Calculated properties

DyPt2In in P63/mmc | DFT (r2SCAN) | nearest-neighbour Pt–In distance: 2.75 Å | nearest-neighbour Dy–Pt distance: 2.98 Å
potassium thallium rhodium fluoride KTl2Rh3F12 in #166 | DFT (r2SCAN) | nearest-neighbour Rh–F distance: 1.97 Å | nearest-neighbour Tl–F distance: 2.53 Å | nearest-neighbour K–F distance: 2.70 Å
Nd7O5(SeO3)4Cl3 in #2 | DFT (r2SCAN) | nearest-neighbour Se–O distance: 1.67 Å | nearest-neighbour Nd–O distance: 2.32 Å | nearest-neighbour Nd–Cl distance: 2.90 Å
K7Nb(SO4)6 in #148 | DFT (r2SCAN) | nearest-neighbour S–O distance: 1.46 Å | nearest-neighbour Nb–O distance: 1.97 Å | nearest-neighbour K–O distance: 2.68 Å
Mg3Rh4Sn intermetallic in #166 | DFT (r2SCAN) | nearest-neighbour Mg–Rh distance: 2.66 Å | nearest-neighbour Rh–Sn distance: 2.67 Å
Ti2FeRu4RhB2 in #10 | DFT (r2SCAN) | nearest-neighbour Ru–B distance: 2.13 Å | nearest-neighbour Rh–B distance: 2.17 Å | nearest-neighbour Fe–Ru distance: 2.52 Å | nearest-neighbour Fe–Rh distance: 2.53 Å | nearest-neighbour Ti–B distance: 2.54 Å
Ta2WMo intermetallic in #225 | DFT (r2SCAN) | nearest-neighbour Ta–Mo distance: 2.79 Å | nearest-neighbour Ta–W distance: 2.79 Å
calcium nickel zinc germanide Ca2NiZn3Ge4 in #115 | DFT (r2SCAN) | nearest-neighbour Zn–Ge distance: 2.44 Å | nearest-neighbour Ni–Ge distance: 2.47 Å | nearest-neighbour Ca–Ge distance: 3.17 Å